First-principles data

ordered PbSe0.8Te0.2 [I4/mmm, tetragonal] by LDA (remark: doubtful: it includes the strain energy of another functional's geometry) => formation enthalpy -0.52 eV atom⁻¹
SmSI [R-3m] by r2SCAN+rVV10 => formation enthalpy -2.09 eV atom⁻¹
Zn5RuTi6 [Cmmm, orthorhombic] by r²SCAN => formation enthalpy -0.32 eV atom⁻¹
NbFe4Pd [F-43m] by r²SCAN => formation enthalpy -0.07 eV atom⁻¹
AuAg3Ba4Sb4 [C2, monoclinic] by MS-PBEl (remark: doubtful: it includes the strain energy of another functional's geometry) => formation enthalpy -0.85 eV atom⁻¹
MoCoGe [Pnma] by HSE (remark: doubtful: it includes the strain energy of another functional's geometry) => formation enthalpy 0.07 eV atom⁻¹
Pd6Ba2GeB [R-3m, rhombohedral] by r²SCAN => formation enthalpy -0.58 eV atom⁻¹
NaSrBa2 [Cmmm, orthorhombic] by OFR2 (remark: doubtful: it includes the strain energy of another functional's geometry) => formation enthalpy 0.02 eV atom⁻¹
Hf5Ge3 [P63/mcm] by r²SCAN => formation enthalpy -0.74 eV atom⁻¹
NaCa2Ta2NbN6 [C2/m] by r²SCAN => formation enthalpy -1.30 eV atom⁻¹
Al2GaAg2 [P-3m1, trigonal] by r²SCAN => formation enthalpy 0.09 eV atom⁻¹
NbZr2Ge2 [P4/mbm, tetragonal] by r²SCAN => formation enthalpy -0.83 eV atom⁻¹